Li2HfI6 (R-3) | r2SCAN+rVV10 | formation energy: -1.20 eV/atom
monoclinic F₃FeK (C2/m, #12) | r²SCAN | formation energy: -2.65 eV/atom
tetragonal As₂Ba₂MnO₂Zn₂ (I4/mmm, #139) | r²SCAN | formation energy: -1.55 eV/atom
orthorhombic Cu₂RbS₄V (Ama2, #40) | r2SCAN+rVV10 | formation energy: -0.98 eV/atom
trigonal Br₁₄Ca₅Ge₅H₂ (P3m1, #156) | vdW-DF-cx | formation energy: -1.30 eV/atom
tetragonal HfN₄RuTi₂ (P4mm, #99) | r²SCAN | formation energy: -1.32 eV/atom
cubic OsTi₃ (Fm3̄m, #225) | r²SCAN | formation energy: -0.42 eV/atom
orthorhombic Bi₂La₂O₁₂Ti₃ (Fmm2, #42) | r²SCAN | formation energy: -2.99 eV/atom